KS8 (space group I-4m2) | LDA | unit cell volume (18 atoms): 460.8 Å³ | volume per atom: 25.60 Å³
Ba2CoPtN (space group P4/mmm) | PET-OMat-S (machine-learned potential) (remark: not the ground state) | cell volume: 116.7 Å³ | number of atoms in the cell: 5
Rb12KO7 (space group R-3) | r²SCAN+rVV10 | conventional cell volume (hexagonal axes): 1777 Å³ | number of atoms in the cell: 60
α-aluminum | PBE | conventional cell volume (4 atoms): 66.23 Å³ | volume per atom: 16.56 Å³